First-principles data

When ordered AgAl0.5Ga0.5STe (P1) is calculated with r2SCAN+D3(BJ)+SOC, the unit cell volume is 201.8 Å³ and the number of atoms in the cell is 8.
When EuMn4P12 (Im-3) is calculated with PBE+U, the unit cell volume (34 atoms) is 505.2 Å³ and the volume per atom is 14.86 Å³.
We ran r2SCAN+rVV10 on C12H12N2O8U (P-1) and found that its cell volume V is 339.1 Å³ and its number of atoms in the cell is 35.
When NaAuO2 (C2/m) is calculated with PBEsol, the unit-cell volume is 107.5 Å³ and the number of atoms in the cell is 8.
We ran r2SCAN on NaGdO2 (I4_1/amd) and found that its unit cell volume is 226.6 Å³ and its number of atoms in the cell is 16.
We ran SevenNet-0 (machine-learned potential) on PdAu3Al (C2/m) and found that its unit cell volume (Z = 4) is 339.1 Å³.
When NiPt2PdSi4 (Pm) is calculated with SevenNet-l3i5 (machine-learned potential), the volume of the unit cell is 116.1 Å³, the number of atoms in the cell is 8 and the volume per atom is 14.51 Å³.
When Zr12In2BiSb (Fm-3) is calculated with PBEsol, the volume of the unit cell (Z = 4) is 1397 Å³.